Calculated properties

InCrBr3 [P2_1/c]; r2SCAN+U+rVV10; E_form -0.9 eV/atom
BaCaRuInO6 [F-43m]; r2SCAN (remark: not the ground state); E_form -2.1 eV/atom
Rb2MnS3 [Cmce]; r2SCAN+rVV10; E_form -1.1 eV/atom
Y2ZnIn [Fm-3m]; r2SCAN; E_form -0.5 eV/atom